r2SCAN predicts that Sc3HfNi4 (I4/mmm) has a N(EF) with SOC of 0.70 per eV per atom and an atomization energy per atom with SOC of 5.00 eV/atom.

r2SCAN predicts that TiTaFeIr (F-43m, cubic) has a N(EF) with SOC of 0.58 per eV per atom and an atomization energy per atom with SOC of 6.29 eV/atom.

r2SCAN predicts that Ti2NiPt2CuZn2 (P-4m2, tetragonal) has a N(EF) with SOC of 0.53 per eV per atom and an atomization energy per atom with SOC of 4.46 eV/atom.

r2SCAN gives Hf2MoGa (P4/mmm) a N(EF) with SOC of 0.45 per eV per atom.

r2SCAN+U gives Ba3TiTa2O9 (P-1, triclinic) a N(EF) with SOC of 0.03 per eV per atom.

r2SCAN gives BiSc4N3 (P63/mmc, hexagonal) a N(EF) with SOC of 0.32 per eV per atom.

r2SCAN predicts that Zr4CoNiSb2 (Pm, monoclinic) has a N(EF) with SOC of 0.52 per eV per atom.

r2SCAN predicts that Mg3CuAu4 (P4/mmm, tetragonal) has a N(EF) with SOC of 0.28 per eV per atom.